First-principles data

formula & symmetry & system & method & remark & result \\
\hline
SnP2O3Cl8 & P-1 & (100) surface, ending in Cl over Cl and Cl, from the bulk band edges & r2SCAN+rVV10 & - & surface electron affinity 3.5 eV \\
tetragonal Cs₄RuO₄ (001) surface & I4/m & 8.8-Å-thick slab & DFT-PBEsol & not the ground state & surface electron affinity 1.7 eV \\
triclinic RbZn₂(HPO₄)(PO₄) & P1̄ & (001) facet, outermost layer H, subsurface O and PO, from the bulk band edges & DFT-r2SCAN & - & surface electron affinity 1.6 eV \\
tetragonal SmSF (001) surface & P4/nmm & outermost layer S, subsurface Sm, from the bulk band edges & DFT-HSE06 & 4f levels left out & surface electron affinity 5.0 eV \\
trigonal Ag₂InGaO₄ (112̄0) surface & P3̄m1 & outermost layer Ag₂InGaO₄, subsurface Ag₂InGaO₄, from the bulk band edges & DFT-r2SCAN & - & surface electron affinity 4.4 eV \\
rhombohedral BaSeF₆ (101̄0) surface & R3̄m & outermost layer F, subsurface 2 F and BaSe, from the bulk band edges & DFT-r2SCAN & - & surface electron affinity 2.3 eV \\
h-YInO₃ (112̄0) surface & - & outermost layer O, subsurface 2 O, 3 In, 2 O, O and Y₆O₆, from the bulk band edges & DFT-r2SCAN & - & surface electron affinity 3.4 eV \\
SnI2 & C2/m & (001) surface, ending in half a plane of Sn over I, from the bulk band edges & DFT-HSE06 & - & surface electron affinity 3.4 eV \\
rhombohedral MgTiN₂ (112̄6) surface & R3̄m & outermost layer N, subsurface MgTi, from the bulk band edges & DFT-r2SCAN & - & surface electron affinity 4.0 eV \\
tetragonal Sr₂Sb₂Te (101) surface & I4/mmm & 12.5-Å-thick slab & r2SCAN+SOC & - & surface electron affinity 2.5 eV \\
triclinic C₈H₇NdO₉ (010) surface & P1̄ & outermost layer Nd, subsurface HO₃, from the bulk band edges & DFT-HSE06 & 4f levels left out & surface electron affinity 0.8 eV \\
monoclinic Ba₃Ga₁₀GeO₂₀ (010) surface & C2/m & outermost layer 2 O, subsurface 2 Ga, from the bulk band edges & DFT-HSE06 & - & surface electron affinity 3.5 eV \\
BaZrN2 & - & (100) film, about 10 Å thick & sX-LDA & - & electron affinity 1.5 eV \\
tetragonal NaHgPS₄ (100) surface & I4̄ & 15.9-Å-thick slab & HLE17 & doubtful: the cells may differ in a second way, such as a distortion that only some of them made, so their differences needn't come from the stated change & surface electron affinity 4.3 eV \\
SnGe2O6 & C2/c & (100) surface, ending in O over O and Ge, from the bulk band edges & DFT-r2SCAN & - & surface electron affinity 5.0 eV \\
ordered AgBr₀.₅I₀.₅ & - & 2D slab, bilayer, 0° twist, I at the hollow site & SCAN & doubtful & electron affinity 4.8 eV \\
rhombohedral B₆P (101̄1) surface & R3̄m & outermost layer P, subsurface B, from the bulk band edges & DFT-HSE06 & - & surface electron affinity 3.9 eV \\
monoclinic ZrMoO₅ (100) surface & C2/c & outermost layer O, subsurface O and ZrMoO, from the bulk band edges & DFT-r2SCAN & - & surface electron affinity 4.7 eV \\
tetragonal AgIn₃As₂S₂ (114) surface & P4̄m2 & outermost layer AgIn₃As₂S₂, subsurface AgIn₃As₂S₂, from the bulk band edges & DFT-HSE06 & - & surface electron affinity 4.9 eV \\
Ag2CdSnTe3S & Cm & (11-1) surface, ending in Te over Sn, from the bulk band edges & DFT-HSE06 & - & surface electron affinity 4.7 eV \\
monoclinic CaSb₂O₄ (100) surface & C2/m & outermost layer Sb, subsurface SbO₂, from the bulk band edges & DFT-HSE06 & - & surface electron affinity 1.9 eV \\
BaCa2P2 & P-3m1 & (10-11) surface, 10.8 Å film & vdW-DF2 & - & surface electron affinity 2.3 eV \\
elpasolite Rb₂KFeF₆ (110) surface & - & outermost layer 2 F, subsurface Rb₂KFeF₂, from the bulk band edges & r2SCAN+U & - & surface electron affinity 3.2 eV \\
thortveitite (Sc₂Si₂O₇) & - & (110) facet, outermost layer 2 O, subsurface Sc, from the bulk band edges & DFT-HSE06 & - & surface electron affinity 2.3 eV \\
monoclinic Cd₃SeTe₂ (010) surface & Cc & 6.7-Å-thick slab & DFT-HSE06 & - & surface electron affinity 3.6 eV \\
orthorhombic BaNiPdO₄ (110) surface & Imma & outermost layer a half-occupied layer of Ba, subsurface 2 O, from the bulk band edges & r2SCAN+U & - & surface electron affinity 2.5 eV \\
orthorhombic Sr₂CoRhO₅ (010) surface & Cmc2₁ & outermost layer a half-occupied layer of O, subsurface Co, from the bulk band edges & r2SCAN+U & - & surface electron affinity 3.7 eV \\
rhombohedral Cd₄HgS₄Se (112̄0) surface & R3m & 8.3-Å-thick slab & N12 & - & surface electron affinity 4.1 eV \\
orthorhombic ZnScInSe₃ (041) surface & Cmcm & outermost layer a half-occupied layer of ScSe₄, subsurface In, from the bulk band edges & DFT-HSE06 & - & surface electron affinity 3.2 eV \\
ZrSn2Se6 & R-3 & sheet, 1 layer & HSE06+D3 & - & surface electron affinity 5.6 eV \\
rhombohedral ZnGeF₆ (0001) surface & R3̄ & outermost layer a half-occupied layer of Zn, subsurface 3 F, from the bulk band edges & DFT-r2SCAN & - & surface electron affinity 5.5 eV \\
monoclinic AgAlTeS (110) surface & Cc & outermost layer S, subsurface Al, from the bulk band edges & r2SCAN+rVV10 & - & surface electron affinity 3.9 eV \\